crystal; space group; case; functional; result
Co3Sn2S2; R-3m; (10-11) surface, ending in CoSn over S and, on the other side, ending in S over Co2Sn; DFT-r2SCAN; "γ_avg 1.15 J/m^2; mean tensile surface stress averaged over in-plane directions 0.9 N/m"
(001) tetragonal Zr4CoP surface; P4/mcc; terminated by 4 Zr, with CoP beneath and, on the other side, CoP-terminated, with 4 Zr beneath; DFT-r2SCAN; "γ_avg 1.81 J/m^2; mean tensile surface stress averaged over in-plane directions 0.3 N/m"
Bi3Se2S2; C2/m; (40-1) surface, ending in Bi over S and, on the other side, ending in S over Bi; r2SCAN+rVV10; "γ_avg 0.27 J/m^2; mean tensile surface stress averaged over in-plane directions 1.1 N/m"
(10-10) trigonal SrGaGeH surface; P3m1; GaH-terminated, with Ge beneath and, on the other side, Sr-terminated, with Ge beneath; DFT-r2SCAN; "γ_avg 0.86 J/m^2; E_CBM − ESS (lowest unoccupied surface state) 0.29 eV; mean tensile surface stress averaged over in-plane directions 1.1 N/m"
(111) B2 VMn surface; -; Mn-terminated, with V beneath and, on the other side, V-terminated, with Mn beneath; DFT-r2SCAN; "γ_avg 2.60 J/m^2; mean tensile surface stress averaged over in-plane directions 0.2 N/m"